Computed values

* La<sub>2</sub>SnAs (R-3m, rhombohedral): DFT-r2SCAN surface energy of the most stable facet and termination 0.50 J/m2, work function of the most stable termination of the lowest-energy surface 2.33 eV
* ScPdSn (P-62c, hexagonal): r2SCAN+rVV10 surface energy of the most stable facet and termination 1.27 J/m2